Simulation summary

## strontium copper silicide SrCuSi (P6$_{3}$/mmc)
r2SCAN results
electrons per atom (filled shells, Cu 3d): 9.7
band centre from the Fermi level (filled shells, Cu 3d): -3.03 eV
electrons per atom (filled shells, Si 3p): 3.8
band centre from the Fermi level (filled shells, Si 3p): -1.73 eV